SrCaCoP2O8 (space group P-1, No. 2)
functional: r2SCAN+U
elastic tensor component C11: 122 GPa
elastic tensor component C12: 55.3 GPa
elastic tensor component C13: 64.2 GPa
elastic tensor component C22: 166 GPa
elastic tensor component C23: 54.5 GPa
elastic tensor component C33: 140 GPa

In4TeSe2S (space group Pm, No. 6), Sn_In defect (site 4 of 8), 1 in every 16 substituted
functional: r2SCAN+D3(BJ)
remark: doubtful: the moment doesn't fit the electron count, so bands are partly filled on this k-mesh
M_tot per cell: 0.630 μ_B
maximum spin magnetic moment on a single atom: 0.094 μ_B